In₃GaSe₃S in Cm by rVV10 => cell volume 456.9 Å³, number of formula units Z 2
Ca₂AgGe in P4/mmm by GGA-PBE => conventional cell volume 98.31 Å³, number of atoms in the cell 4
Li2ThN2 in P-3 by r²SCAN+rVV10 => conventional cell volume (15 atoms) 194.1 Å³
Ca₂CrP₃ in P1̄ by PET-OMAD-S (machine-learned potential) => volume of the conventional unit cell 227.5 Å³, number of atoms in the cell 12, volume per atom 18.96 Å³
Nb₃CN₂ in I4/mmm by MS0 => cell volume 130.9 Å³, number of atoms in the cell 12
Cu5InTe in P4/mmm by r²SCAN => unit-cell volume (7 atoms) 111.0 Å³, volume per atom 15.86 Å³
NbW4 in C2/m by GGA-PBEsol => unit cell volume 160.0 Å³, number of atoms in the cell 10
La₂Y₂O in P4/mmm by r²SCAN+rVV10 => volume of the unit cell (Z = 1) 132.5 Å³